At the N12 level, InPS3Se (P1) shows a hole effective mass m_h* harmonically averaged over directions of 0.882 m_e, a Hill-averaged shear modulus G_H of 11.45 GPa, an E_VRH of 27.75 GPa, a ν_VRH of 0.212 and a polycrystalline P-wave velocity of 3.017 km/s.
At the DFT (PBEsol) level, In2Al3As3Sb2 (Imm2, #44) shows a hole effective mass m_h* harmonically averaged over directions of 0.100 m_e, a Hill-averaged shear modulus G_H of 28.78 GPa, an E_VRH of 74.02 GPa, a ν_VRH of 0.286 and an empirically predicted hardness H_V of 4.345 GPa.
According to TASK, BeCd2Se3 (Cc) has a hole effective mass m_h* harmonically averaged over directions of 0.543 m_e.
At the r2SCAN meta-GGA level, Ba2HfSTe2Se (Immm, #71) shows a hole effective mass m_h* harmonically averaged over directions of 0.365 m_e.
At the r2SCAN meta-GGA level, BiNbO4 (Cmc21) shows a hole effective mass m_h* harmonically averaged over directions of 1.474 m_e and a median energy of optical transitions of 6.188 eV.
According to rMS-RPBEl, Pb5SSe3Te (I4mm, #107) has a hole effective mass m_h* harmonically averaged over directions of 0.300 m_e.
According to DFT-LDA, C3H20N4Te10 (Fmm2, #42) (remark: doubtful) has a hole effective mass m_h* harmonically averaged over directions of 2.889 m_e.
At the rVV10 level, C20F18 (C2, #5) shows a hole effective mass m_h* harmonically averaged over directions of 5.515 m_e, a Hill-averaged shear modulus G_H of 6.32 GPa, an E_VRH of 16.47 GPa and a ν_VRH of 0.303.